hexagonal Al2SSe (P-6m2, #187) by LDA => cell volume (8 atoms) 179.2 Å³
monoclinic NbS4W (Pm, #6) by rev-vdW-DF2 => conventional cell volume 110.3 Å³, number of formula units Z 1
orthorhombic Al4Cu2NiPt (Pmmm, #47) by r2SCAN => volume of the conventional unit cell 104.1 Å³, number of atoms in the cell 8, volume per atom 13.01 Å³
CaAl2TiO6 (P4/mmm) by SCAN => unit cell volume (Z = 1) 94.68 Å³